PBE+D3(BJ) predicts that PbGeAs2 in No. 8 has a unit cell volume (Z = 6) of 606.5 Å³ and a volume per atom of 25.27 Å³.
PBEsol predicts that Sc4InGaC2 in No. 166 has a unit cell volume (hexagonal axes) of 416.1 Å³, a number of formula units Z of 3 and a volume per atom of 17.34 Å³.